formula  space group  case  functional  remark  result
Ca3Pd2Bi3  Cmcm  -  r²SCAN+rVV10  -  reflectance (450 nm) 46 %; reflectance (550 nm) 44 %; reflectance (633 nm) 45 %; reflectance (650 nm) 45 %
YAuAl₂  Cmcm  -  LDA  -  computed band gap 0.00 eV
Fr₂CuScCl₆  Fm3̄m  -  r²SCAN+rVV10  -  distance to the next valence band 0.00 eV
lutetium sulfide (Lu₂S₃)  Pnma  [001] axis strained uniaxially by -1%  PBEsol  -  volume 19.5 Å³/atom
Sr₄RhNbO₈  Cmmm  -  r²SCAN + SOC  -  undoped Seebeck coefficient with scattering by density of states (900 K) -988 μV/K
bismuth arsenate (BiAsO₄)  I4₁/a  T/K = 600  r2SCAN  -  lattice thermal conductivity within one 100 nm grain (a) 1.5 W/(m K); lattice thermal conductivity within one 100 nm grain (b) 1.5 W/(m K); lattice thermal conductivity within one 100 nm grain (c) 1.1 W/(m K)
BaSrFe₄O₈  Cmc2₁  -  r²SCAN+U  -  energy above hull 13 meV/atom; density 4.61 g/cm³
ScFeRuSi₂  I4̄m2  99Ru Mössbauer spectrum  r2SCAN  -  isomer shift against Ru metal (Ru) -0.22 mm/s; quadrupole coupling (Ru) 0.17 mm/s; field gradient Vzz (Ru) 2.22 ×10²¹ V/m²; field gradient's asymmetry (Ru) 0.16
MnPd₁₄Te  Amm2  -  r2SCAN  -  states at the Fermi level 1.13 per eV per atom
Cr₂Ru₂O₁₁  Pmmn  -  r²SCAN+U+rVV10  -  net magnetic moment 0.00 μB/atom
YAlSi  P6̄2m  -  PBEsol  doubtful  phonon-limited resistivity at 300 K 82.2 μΩ cm
GaAl₆BN₈  F4̄3m  at a pressure of 6 GPa  r2SCAN  -  computed smallest direct gap 3.831 eV